## rubidium cerium vanadium selenide Rb$_2$Ce$_2$VSe$_6$ (space group C2/m)
r²SCAN+rVV10 results
Ce atomic magnetic moment μ(Ce): 0.37 μ_B
V atomic magnetic moment μ(V): 2.21 μ_B

## Mn-Ni compound MnNi$_2$ (space group Pnma)
DFT-r2SCAN results
Mn atomic magnetic moment μ(Mn): 3.57 μ_B

## RbSrOs2O8 (space group C2/m)
DFT-r2SCAN results
Os atomic magnetic moment μ(Os): 0.13 μ_B

## C20H18N4NiO6 (space group P-1)
r²SCAN+rVV10 results
Ni atomic magnetic moment μ(Ni): 1.68 μ_B

## Fr2AmO2F4 (space group C2/m)
DFT-r2SCAN results
Am atomic magnetic moment μ(Am): 2.60 μ_B
O atomic magnetic moment μ(O): -0.17 μ_B

## barium silver manganese sulfide BaAg$_2$MnS$_4$ (space group I222)
DFT-r2SCAN results
Ag atomic magnetic moment μ(Ag): -0.07 μ_B
Mn atomic magnetic moment μ(Mn): 3.33 μ_B
S atomic magnetic moment μ(S): -0.08 μ_B

## titanium nickel antimonide TiNi$_{14}$Sb (space group P4/mmm)
DFT-r2SCAN results
Ti atomic magnetic moment μ(Ti): -0.21 μ_B

## iron cobalt copper nitride FeCo$_2$CuN (space group P4/mmm)
DFT-r2SCAN results
Fe atomic magnetic moment μ(Fe): 2.57 μ_B
Co atomic magnetic moment μ(Co): 1.49 μ_B
Cu atomic magnetic moment μ(Cu): 0.05 μ_B
N atomic magnetic moment μ(N): 0.09 μ_B

## V-Mn-Ga compound V$_2$Mn$_2$Ga (space group I4mm)
DFT-r2SCAN results
Ga atomic magnetic moment μ(Ga): -0.05 μ_B

## cesium potassium iridium oxide Cs$_3$K$_2$IrO$_6$ (space group C2/m)
DFT-r2SCAN results
Ir atomic magnetic moment μ(Ir): 0.77 μ_B

## rhombohedral Rb4Ce3US8 (space group R-3m, no. 166)
r²SCAN+rVV10 results
Ce atomic magnetic moment μ(Ce): 1.01 μ_B
U atomic magnetic moment μ(U): 2.61 μ_B

## rubidium manganese neptunium oxide RbMnNpO$_6$ (space group P312)
r²SCAN+U results
Mn atomic magnetic moment μ(Mn): 2.57 μ_B
Np atomic magnetic moment μ(Np): 0.11 μ_B

## sodium cerium chloride Na$_4$Ce$_2$Cl$_9$ (space group P-3c1)
r²SCAN+U results
Ce atomic magnetic moment μ(Ce): 1.30 μ_B

## bismuth copper iridium oxide Bi$_2$CuIrO$_8$ (space group Cmmm)
DFT-r2SCAN results
Cu atomic magnetic moment μ(Cu): 0.55 μ_B
Ir atomic magnetic moment μ(Ir): 0.61 μ_B

## LiV4OF11 (space group P1)
r²SCAN+U results
O atomic magnetic moment μ(O): -0.14 μ_B

## Cs2Ac2USe6 (space group C2/m)
r²SCAN+rVV10 results
U atomic magnetic moment μ(U): 1.99 μ_B